## Nb3Mo [Fm-3m]
r²SCAN+Gutzwiller results
mass enhancement by the Gutzwiller approximation: 1.03
electronic heat capacity coefficient γ by the Gutzwiller approximation, per formula unit: 10.2 mJ/(mol K²)
root-mean-square local moment along one axis by the Gutzwiller approximation, on the most magnetic site: 1.71 μB
expt.: Nb0.75Mo0.25 (alloy, bcc, Im-3m): Sommerfeld coefficient = 4.52 mJ/(mol K²)